formula & symmetry & method & result \\
\hline
Ti6Nb2C7 & P4_332, no. 212 & r²SCAN & volume of the conventional unit cell 671.4 Å³; number of formula units Z 4; volume per atom 11.19 Å³ \\
Mg5Pd2 & P63/mmc & r²SCAN & unit cell volume 528.6 Å³; number of atoms in the cell 28 \\
SrVO3 & P4/mbm, no. 127 & r2SCAN+U & unit cell volume (Z = 2) 115.0 Å³ \\
YCuSi & P6_3/mmc, no. 194 & OFR2 & unit cell volume (Z = 2) 109.6 Å³ \\